{"compound": "ZnAl2SeS3", "space_group": "P1", "system": "600 K", "method": "r2SCAN meta-GGA", "frequency at 50% cumulative lattice thermal conductivity for 100 nm grains [1/cm]": 59, "frequency at 90% cumulative lattice thermal conductivity for 100 nm grains [1/cm]": 110}
{"compound": "VO", "space_group": "Pmmn", "system": "300 K", "method": "r2SCAN+U", "frequency at 50% cumulative lattice thermal conductivity for 100 nm grains [1/cm]": 170, "frequency at 90% cumulative lattice thermal conductivity for 100 nm grains [1/cm]": 277}
{"compound": "Y4Ga2O9", "space_group": "P21/c", "system": "600 K", "method": "r2SCAN meta-GGA", "frequency at 50% cumulative lattice thermal conductivity for 100 nm grains [1/cm]": 46, "frequency at 90% cumulative lattice thermal conductivity for 100 nm grains [1/cm]": 175}
{"compound": "Sr2CuO2I2", "space_group": "I4/mmm", "system": "at 600 K", "method": "r2SCAN+rVV10", "frequency at 50% cumulative lattice thermal conductivity for 100 nm grains [1/cm]": 57, "frequency at 90% cumulative lattice thermal conductivity for 100 nm grains [1/cm]": 225}
{"compound": "LaY3Sc4O12", "space_group": "Pm", "system": "600 K", "method": "r2SCAN meta-GGA", "frequency at 50% cumulative lattice thermal conductivity for 100 nm grains [1/cm]": 69, "frequency at 90% cumulative lattice thermal conductivity for 100 nm grains [1/cm]": 354}
{"compound": "Gd7LuO12", "space_group": "I212121", "system": "300 K", "method": "r2SCAN meta-GGA", "frequency at 50% cumulative lattice thermal conductivity for 100 nm grains [1/cm]": 63, "frequency at 90% cumulative lattice thermal conductivity for 100 nm grains [1/cm]": 138}
{"compound": "Zn2AlCr3S8", "space_group": "R-3m", "system": "at 300 K", "method": "r2SCAN meta-GGA", "frequency at 50% cumulative lattice thermal conductivity for 100 nm grains [1/cm]": 88, "frequency at 90% cumulative lattice thermal conductivity for 100 nm grains [1/cm]": 194}
{"compound": "YAlSe3", "space_group": "Cmc21", "system": "600 K", "method": "r2SCAN+rVV10", "frequency at 50% cumulative lattice thermal conductivity for 100 nm grains [1/cm]": 45, "frequency at 90% cumulative lattice thermal conductivity for 100 nm grains [1/cm]": 125}
{"compound": "Ba2Si3O8", "space_group": "P21/c", "system": "300 K", "method": "r2SCAN meta-GGA", "frequency at 50% cumulative lattice thermal conductivity for 100 nm grains [1/cm]": 58, "frequency at 90% cumulative lattice thermal conductivity for 100 nm grains [1/cm]": 509}
{"compound": "BaSr3O4", "space_group": "Cmmm", "system": "300 K", "method": "r2SCAN meta-GGA", "frequency at 50% cumulative lattice thermal conductivity for 100 nm grains [1/cm]": 75, "frequency at 90% cumulative lattice thermal conductivity for 100 nm grains [1/cm]": 251}
{"compound": "Ta4Rh5Sb5", "space_group": "I-4", "system": "at 300 K", "method": "r2SCAN meta-GGA", "frequency at 50% cumulative lattice thermal conductivity for 100 nm grains [1/cm]": 65, "frequency at 90% cumulative lattice thermal conductivity for 100 nm grains [1/cm]": 154}
{"compound": "WOF3", "space_group": "P212121", "system": "600 K", "method": "r2SCAN+U", "frequency at 50% cumulative lattice thermal conductivity for 100 nm grains [1/cm]": 47, "frequency at 90% cumulative lattice thermal conductivity for 100 nm grains [1/cm]": 781}
{"compound": "NiFeSe4", "space_group": "P21/c", "system": "at 300 K", "method": "r2SCAN meta-GGA", "frequency at 50% cumulative lattice thermal conductivity for 100 nm grains [1/cm]": 102, "frequency at 90% cumulative lattice thermal conductivity for 100 nm grains [1/cm]": 169}
{"compound": "CoAsO4", "space_group": "I41md", "system": "600 K", "method": "r2SCAN+U", "frequency at 50% cumulative lattice thermal conductivity for 100 nm grains [1/cm]": 155, "frequency at 90% cumulative lattice thermal conductivity for 100 nm grains [1/cm]": 362}
{"compound": "LaAlO3", "space_group": "Imma", "system": "at 300 K", "method": "r2SCAN meta-GGA", "frequency at 50% cumulative lattice thermal conductivity for 100 nm grains [1/cm]": 237, "frequency at 90% cumulative lattice thermal conductivity for 100 nm grains [1/cm]": 476}
{"compound": "K2CaZrSe4", "space_group": "P2/m", "system": "at 300 K", "method": "r2SCAN+rVV10", "frequency at 50% cumulative lattice thermal conductivity for 100 nm grains [1/cm]": 70, "frequency at 90% cumulative lattice thermal conductivity for 100 nm grains [1/cm]": 140}
{"compound": "LiSbO3", "space_group": "Pnna", "system": "300 K", "method": "r2SCAN meta-GGA", "frequency at 50% cumulative lattice thermal conductivity for 100 nm grains [1/cm]": 81, "frequency at 90% cumulative lattice thermal conductivity for 100 nm grains [1/cm]": 267}
{"compound": "MgInGaTe4", "space_group": "I-4", "system": "600 K", "method": "r2SCAN+rVV10", "frequency at 50% cumulative lattice thermal conductivity for 100 nm grains [1/cm]": 33, "frequency at 90% cumulative lattice thermal conductivity for 100 nm grains [1/cm]": 66}
{"compound": "Cd4SeS3", "space_group": "R3m", "system": "300 K", "method": "r2SCAN+rVV10", "frequency at 50% cumulative lattice thermal conductivity for 100 nm grains [1/cm]": 44, "frequency at 90% cumulative lattice thermal conductivity for 100 nm grains [1/cm]": 108}
{"compound": "Li2In2SiS6", "space_group": "Cc", "system": "300 K", "method": "r2SCAN meta-GGA", "frequency at 50% cumulative lattice thermal conductivity for 100 nm grains [1/cm]": 39, "frequency at 90% cumulative lattice thermal conductivity for 100 nm grains [1/cm]": 92}
{"compound": "Nd3Au3Bi4", "space_group": "I-43d", "system": "300 K", "method": "r2SCAN+rVV10", "frequency at 50% cumulative lattice thermal conductivity for 100 nm grains [1/cm]": 30, "frequency at 90% cumulative lattice thermal conductivity for 100 nm grains [1/cm]": 80}
{"compound": "MgFeCrO4", "space_group": "P4122", "system": "at 300 K", "method": "r2SCAN+U", "frequency at 50% cumulative lattice thermal conductivity for 100 nm grains [1/cm]": 104, "frequency at 90% cumulative lattice thermal conductivity for 100 nm grains [1/cm]": 220}
{"compound": "NaNdO2", "space_group": "I41/amd", "system": "300 K", "method": "r2SCAN meta-GGA", "frequency at 50% cumulative lattice thermal conductivity for 100 nm grains [1/cm]": 88, "frequency at 90% cumulative lattice thermal conductivity for 100 nm grains [1/cm]": 287}
{"compound": "CdUO4", "space_group": "Cmmm", "system": "at 600 K", "method": "r2SCAN meta-GGA", "frequency at 50% cumulative lattice thermal conductivity for 100 nm grains [1/cm]": 70, "frequency at 90% cumulative lattice thermal conductivity for 100 nm grains [1/cm]": 422}
{"compound": "Na2Si2O5", "space_group": "Pbcn", "system": "at 300 K", "method": "r2SCAN meta-GGA", "frequency at 90% cumulative lattice thermal conductivity for 100 nm grains [1/cm]": 503}
{"compound": "DyPS4", "space_group": "I41/acd", "system": "300 K", "method": "r2SCAN meta-GGA", "frequency at 50% cumulative lattice thermal conductivity for 100 nm grains [1/cm]": 37, "frequency at 90% cumulative lattice thermal conductivity for 100 nm grains [1/cm]": 93}
{"compound": "Rb2LiPO4", "space_group": "Cmc21", "system": "300 K", "method": "r2SCAN meta-GGA", "frequency at 50% cumulative lattice thermal conductivity for 100 nm grains [1/cm]": 48, "frequency at 90% cumulative lattice thermal conductivity for 100 nm grains [1/cm]": 174}
{"compound": "EuMoO4", "space_group": "I41/a", "system": "300 K", "method": "r2SCAN meta-GGA", "frequency at 50% cumulative lattice thermal conductivity for 100 nm grains [1/cm]": 66, "frequency at 90% cumulative lattice thermal conductivity for 100 nm grains [1/cm]": 266}
{"compound": "Li2ZnGeSe4", "space_group": "Pc", "system": "600 K", "method": "r2SCAN meta-GGA", "frequency at 50% cumulative lattice thermal conductivity for 100 nm grains [1/cm]": 37, "frequency at 90% cumulative lattice thermal conductivity for 100 nm grains [1/cm]": 82}
{"compound": "Ca3Al3N5", "space_group": "P-1", "system": "300 K", "method": "r2SCAN meta-GGA", "frequency at 50% cumulative lattice thermal conductivity for 100 nm grains [1/cm]": 99, "frequency at 90% cumulative lattice thermal conductivity for 100 nm grains [1/cm]": 395}
{"compound": "Ra2ScO3F", "space_group": "I4mm", "system": "300 K", "method": "r2SCAN meta-GGA", "frequency at 50% cumulative lattice thermal conductivity for 100 nm grains [1/cm]": 59, "frequency at 90% cumulative lattice thermal conductivity for 100 nm grains [1/cm]": 329}
{"compound": "TbNbO4", "space_group": "C2/c", "system": "300 K", "method": "r2SCAN meta-GGA", "frequency at 50% cumulative lattice thermal conductivity for 100 nm grains [1/cm]": 86, "frequency at 90% cumulative lattice thermal conductivity for 100 nm grains [1/cm]": 363}